Simulation summary

YIn intermetallic [No. 63] / PBEsol (remark: without LO-TO splitting) / maximum zone-center phonon frequency (no LO-TO splitting) 172 1/cm
Ta3MnFe8 intermetallic [No. 160] / r2SCAN / mean atoms-in-molecules (AIM) charge on Ta 0.90 e / mean atoms-in-molecules (AIM) charge on Mn 0.39 e / mean atoms-in-molecules (AIM) charge on Fe -0.39 e
Sc12RhIn3 intermetallic [No. 123] / r2SCAN / net magnetization 0.36 Bohr magnetons per atom
barium iridium sulfide Ba2IrS [No. 11] / r2SCAN+rVV10 / unscreened plasma energy of the conduction electrons 1.68 eV / lowest principal unscreened plasma frequency 0.45 eV / lowest plasmon energy ħω_pl 11.27 eV / solar absorptance αs (opaque) 68 % / luminous transmittance T_lum for a 10 nm thin film 48 % / width of the energy range where the principal components of Re ε differ in sign 0.45 eV